Simulation summary

HSE06 run on Mg4O9V2 (P-3c1, no. 165) finished: HSE06 lattice thermal conductivity in the a direction at room temperature from the phonon BTE = 4.56 W m-1 K-1, lattice thermal conductivity along the b axis at room temperature from the Boltzmann transport equation with HSE06 = 4.56 W m-1 K-1, lattice thermal conductivity along the c axis at room temperature (BTE, HSE06) = 5.42 W m-1 K-1, phonon mean free path at which the normalized cumulative κL reaches 0.5 (BTE with HSE06, T = 300 K) = 22.4 nm, mean phonon thermal conductivity κph at room temperature for isotopically pure material (Boltzmann transport, HSE06) = 4.87 W m-1 K-1, four-phonon scattering fraction for heat-carrying phonons at room temperature (BTE, HSE06) = 13.1 %